| crystal | space group | case | functional | result |
|---|---|---|---|---|
| PaTc<sub>2</sub>Al | P4/mmm, tetragonal | - | DFT-r2SCAN | Al quadrupolar coupling magnitude 3.62 MHz; highest NQR transition frequency for Al 1.09 MHz |
| InAlS2 | Ima2 | (010) surface, 4.5 Å film | PET-MAD-S 1.6 (machine-learned potential) | surface energy per unit area 0.5 J/m^2 |
| Ni3Sn-type LaAl3 | P63/mmc | - | DFT-r2SCAN | median phonon energy weighted by contribution to the resistivity at 77 K 14 meV |
| HfAgZn11 | C2/m | - | DFT-r2SCAN | reflectance at a wavelength of 450 nm 61 %; reflectance at a wavelength of 550 nm 59 %; reflectance at a wavelength of 633 nm 58 %; reflectance at a wavelength of 650 nm 58 % |